Simulation summary

MoAu5 [P2/m], -1.6% biaxial strain in the (001) plane | PBEsol+DMFT | maximum PM-phase persistent d-shell moment: 2.055 Bohr magnetons | highest instantaneous on-site magnetic moment of the d electrons: 2.669 Bohr magnetons
Ti<sub>2</sub>GeN [R-3m], (11-20) slab, film 4.5 angstroms in thickness | PBEsol+DMFT | maximum PM-phase persistent d-shell moment: 0.238 Bohr magnetons | highest instantaneous on-site magnetic moment of the d electrons: 1.565 Bohr magnetons | effective mass enhancement: 1.277
intermetallic Mn<sub>2</sub>Ru<sub>5</sub>RhGa<sub>4</sub> [Cm], biaxial ε<sub>∥</sub> = +3%, (010) plane | PBEsol+DMFT (remark: not the ground state) | maximum PM-phase persistent d-shell moment: 3.140 Bohr magnetons | highest instantaneous on-site magnetic moment of the d electrons: 3.409 Bohr magnetons
Ba2 La1 O6 Ru1 [#148] | PBEsol+DMFT | maximum PM-phase persistent d-shell moment: 2.389 Bohr magnetons | highest instantaneous on-site magnetic moment of the d electrons: 2.700 Bohr magnetons
iron gallium carbide Fe<sub>2</sub>GaC [P-6m2], biaxial ε<sub>∥</sub> = -1%, (10-10) plane | PBEsol+DMFT | maximum PM-phase persistent d-shell moment: 0.684 Bohr magnetons | highest instantaneous on-site magnetic moment of the d electrons: 1.824 Bohr magnetons | effective mass enhancement: 1.981
ordered Ba<sub>0.5</sub>Sr<sub>0.5</sub>Co<sub>2</sub>P<sub>4</sub> [P4/mmm] | PBEsol+DMFT | maximum PM-phase persistent d-shell moment: 0.180 Bohr magnetons | highest instantaneous on-site magnetic moment of the d electrons: 1.356 Bohr magnetons | effective mass enhancement: 1.275
TiIrCo4 [F-43m], Nb substituting for Ti, 12.5% Nb | PBEsol+DMFT | maximum PM-phase persistent d-shell moment: 0.604 Bohr magnetons | highest instantaneous on-site magnetic moment of the d electrons: 1.736 Bohr magnetons
CaRhO<sub>6</sub>Br [P312] | PBEsol+DMFT | maximum PM-phase persistent d-shell moment: 0.000 Bohr magnetons | highest instantaneous on-site magnetic moment of the d electrons: 1.115 Bohr magnetons
nickel disilicide [P4/mmm] | PBEsol+DMFT | maximum PM-phase persistent d-shell moment: 0.042 Bohr magnetons | highest instantaneous on-site magnetic moment of the d electrons: 0.953 Bohr magnetons | effective mass enhancement: 1.064
intermetallic Fe<sub>2</sub>Ir<sub>3</sub> [R-3m] | PBEsol+DMFT | maximum PM-phase persistent d-shell moment: 1.938 Bohr magnetons | highest instantaneous on-site magnetic moment of the d electrons: 2.476 Bohr magnetons | effective mass enhancement: 3.316
Ti3GeN2 [P63/mmc] | PBEsol+DMFT | maximum PM-phase persistent d-shell moment: 0.100 Bohr magnetons | highest instantaneous on-site magnetic moment of the d electrons: 1.546 Bohr magnetons | effective mass enhancement: 1.175
Ti<sub>2</sub>SiSb<sub>3</sub> [P-4m2] | PBEsol+DMFT | maximum PM-phase persistent d-shell moment: 0.082 Bohr magnetons | highest instantaneous on-site magnetic moment of the d electrons: 1.651 Bohr magnetons | effective mass enhancement: 1.122